We ran hybrid DFT (HSE06) on an As interstitial in zircon-type hafnium silicate and found that its transition level above valence band (+5/+3) is 1.87 eV, its transition level below conduction band (+5/+3) is 5.36 eV, its transition level above valence band (+3/+1) is 3.30 eV, its transition level below conduction band (+3/+1) is 3.93 eV, its transition level above valence band (+1/0) is 4.19 eV and its transition level below conduction band (+1/0) is 3.04 eV.

When amorphous 53.8Al₂O₃·46.2SiO₂ is calculated with DFT (r2SCAN) (remark: a learned potential made the glass), the formation energy is -3.039 eV/atom.

We ran r2SCAN+rVV10 on Sr₂ZnN₂(001) grown on MgSe(100) and found that its work of separation is 1.09 J/m², its shortest distance across is 2.35 Å and its interface dipole is -3.93 eV.

We ran DFT (r2SCAN) on ScPd in Cmcm and found that its mean Bader charge (Sc) is 1.58 e and its mean Bader charge (Pd) is -1.58 e.